First-principles data

r2SCAN+U predicts that CrHoTeO6 (P-31c, #163) has an averaged Ho self-IFC of 187 N/m, an averaged Cr self-IFC of 404 N/m, an averaged Te self-IFC of 754 N/m and an averaged O self-IFC of 240 N/m. r²SCAN predicts that PtPd4Ba2Sb3 (P-4m2, #115) has a ρλ along the worst axis of 37.9 ×10⁻¹⁶ Ω m². r²SCAN predicts that CaN2 (C2/c, #15) has a stiffness coefficient c44 of 64.0 GPa, a stiffness coefficient c55 of 38.2 GPa, a stiffness coefficient c66 of 48.8 GPa, a stiffness coefficient c15 of -18.8 GPa, a stiffness coefficient c25 of 22.3 GPa and a stiffness coefficient c35 of 2.0 GPa. r²SCAN predicts that Ga2LiNaSi4O12 (C2, #5) has a formation enthalpy of -2.70 eV atom⁻¹. r²SCAN predicts that Ag2AuAlF6 (C2/m) (at 300 K) has an intragranular κ_lat along the a axis (grain size 100 nm) of 2.1 W m⁻¹ K⁻¹, a single-grain lattice thermal conductivity κl (b axis, 100 nm grain) of 0.73 W m⁻¹ K⁻¹ and a c-axis lattice thermal conductivity of a single 100 nm grain of 1.1 W m⁻¹ K⁻¹. r²SCAN gives Ga4Pd2Sc3 (C2/m, #12) a stiffness coefficient c11 of 190 GPa, a stiffness coefficient c12 of 67.5 GPa, a stiffness coefficient c13 of 63.8 GPa, a stiffness coefficient c22 of 199 GPa, a stiffness coefficient c23 of 94.6 GPa and a stiffness coefficient c33 of 153 GPa. PET-MAD-S 1.6 (machine-learned potential) gives Al6MgCa2C6 (P-31m, #162) an incompressibility of 126 GPa. r²SCAN gives Mg3Ta2O8 (C2/c) (at 300 K) a 50% thermal conductivity accumulation frequency of 47 cm-1 and a 90% thermal conductivity accumulation frequency of 216 cm-1. r2SCAN+rVV10 gives C6H12Cl4Hg2N4 (Fddd) a shortest C–H bond length of 1.09 Å, a shortest C–N bond length of 1.47 Å and a shortest Hg–Cl bond length of 2.39 Å. r2SCAN+U+rVV10 predicts that Mn3SBr7 (P3, #143) has a Mn magnetic moment of 4.01 μ_B and a S magnetic moment of -0.41 μ_B. r2SCAN with HSE06 band edges predicts that Cl replacing O (Cl_{O}) in Hf3Lu4O12 (P-1, #2) (site 2i at 0.41 0.58 0.18) (remark: further charges may be stable) has a number of unpaired electrons (q = +1) of 0.00 and a number of unpaired electrons (q = 0) of 1. In experiments on Mn3O4 (I41/amd), the formation enthalpy is -1387 kJ/mol (298 K). r2SCAN+U predicts that hausmannite (Mn3O4) has a formation enthalpy of -2.06 eV atom⁻¹. r2SCAN+U+rVV10 predicts that CuRbAsCl6 (C2, #5) has an energy above hull (E_hull) of 84 meV/atom and a density of 2.84 g/cc. r²SCAN gives Pt4B3 (C2/c, #15) a 450 nm reflectance of 51 %, a 550 nm reflectance of 54 %, a 633 nm reflectance of 58 % and a 650 nm reflectance of 58 %. r2SCAN+SOC predicts that AgBi3S5 (C2/m) (remark: The undoped crystal's own electrons and holes change the coefficient by 10 μV/K or more up to 10¹⁹ per cm³ at 600 K and up to 10²⁰ at 900 K, and the second set's often at heavier doping and lower temperature too. Those values, of which some even have their sign reversed, hang on the gap, and on giving electrons and holes the same relaxation time. r2SCAN usually makes a gap too narrow) has a zero-doping Seebeck coefficient at 300 K in the third most conductive principal direction of 133 μV/K, a zero-doping Seebeck coefficient at 600 K in the third most conductive principal direction of 100 μV/K and a zero-doping Seebeck coefficient at 900 K in the third most conductive principal direction of 95 μV/K. r2SCAN+U predicts that BiMnO5P (P2_1/c, #14) has a root-mean-square displacement of bismuth atoms along a at 298 K of 0.085 Å, an rms vibrational amplitude of Bi in the b direction at 298 K of 0.079 Å, a root mean square atomic displacement (Bi, ∥ c, 298 K) of 0.082 Å, a root-mean-square displacement of manganese atoms along a at 298 K of 0.083 Å, an rms vibrational amplitude of Mn in the b direction at 298 K of 0.089 Å and a root mean square atomic displacement (Mn, ∥ c, 298 K) of 0.091 Å. r2SCAN+rVV10 gives Sn4Bi3 (R-3m) a 5s-projected local density of states at the Fermi level per eV per tin atom of 0.099, a 5p-projected local density of states at the Fermi level per eV per tin atom of 0.30, a 6s-projected local density of states at the Fermi level per eV per bismuth atom of 0.030 and a 6p-projected local density of states at the Fermi level per eV per bismuth atom of 0.40. In the lab, unstrained TiNi (martensite, P21/m) shows a band gap of 0 eV (metallic, no gap). HSE gives B19′ TiNi (+1.2% shear strain between [100] and [010]) a calculated band gap of 0.00 eV. r²SCAN predicts that Zn2FeMn (Cmmm, #65) has an interband contribution to ε2 at 3 eV of 11 and an interband contribution to ε2 at 5 eV of 7.6. r²SCAN predicts that ScKP2O7 (P2_1/c, #14) has an average electron effective mass of 24.00 m₀. r2SCAN+rVV10 gives C12H8Cl2MnN4 (P21/c) a Cl NQCC (absolute value) of 10.1 MHz and a highest ν_NQR(Cl) of 5.15 MHz. r²SCAN gives Zn2Ir3Sr (P6/mmm, #191) a volume scaling exponent of the magnetic moment of 2.01 and a bulk modulus −V(∂P/∂V) of 159 GPa. r²SCAN gives CaGeB2O6 (C2/c, #15) a modulus of rigidity of 66.7 GPa, a Young's modulus E of 172 GPa, a lateral contraction ratio ν of 0.29, a density of 3.76 g/cc, a bulk modulus −V(∂P/∂V) of 124 GPa and a universal anisotropy index A^U of 1.6. r2SCAN+U shifted to the HSE06 gap predicts that VAl4MgO8 (R3m, #160) has a n⊥c (λ = 589 nm) of 1.77 and a real part of the refractive index for E ∥ c at 589 nm of 1.80. r²SCAN predicts that Ti3Y2B2 (Cm, #8) has a maximum on-site magnetic moment of 0.98 μ_B, a saturation magnetisation μ_0M_s of 0.09 T and a spin polarization ratio at the Fermi energy (absolute value) of 1 %. r2SCAN+rVV10 predicts that SiOS (I212121) has a modulus of rigidity of 31 GPa and a Young's modulus E of 72 GPa. optPBE-vdW gives Ta2ZrC (Cmmm, #65) (+2% biaxial strain in the (001) plane) a lowest zone-center optical phonon frequency (negative if imaginary) of 106.8 cm-1. r2SCAN+U predicts that TiLa3O6 (Cmc2_1, #36) has a spontaneous polarization of 24.9 μC cm⁻² and a ferroelectric switching barrier (upper bound) of 123 meV/atom. r2SCAN+rVV10 shifted to the HSE06 gap predicts that GaBa2AsO (P2_1/m, #11) has a n(589 nm, E ⊥ ab) of 2.57, a refractive index n along [010] at λ = 589 nm of 3.60 and a refractive index n along [100] at λ = 589 nm of 3.12. r²SCAN predicts that Sr3BaGe2 (Pmc2_1, #26) has a shortest Sr–Ge bond length of 3.17 Å and a shortest Ba–Ge bond length of 3.36 Å. r²SCAN predicts that AlRhTiMg (F-43m, #216) has a wavenumber of the most intense Raman band of 272 cm-1, an area % of the strongest Raman peak of 89, a scattering efficiency of the most intense Raman band of 14000 ×10⁻⁹ per cm per sr, a sum of the scattering efficiencies of all Raman lines of 15000 ×10⁻⁹ per cm per sr and a mean ε∞ of 21.54. SOGGA gives CdSiAsP (I212121) (remark: doubtful) an ε∞ (isotropic average) of 12.38 and a static refractive index n(0) averaged over directions of 3.518.